Calculated properties

1. Mo2Ag2NiAl3 (P4mm): HISS computed bandgap energy 0.00 eV
2. TlYBi2O6 (R3): DFT-HSE06 computed bandgap energy 3.63 eV
3. RuMn3S6 (R-3): DFT-HSE06 computed bandgap energy 0.00 eV
4. C24H18CuN2O8 (P-1): DFT-HSE06 computed bandgap energy 2.34 eV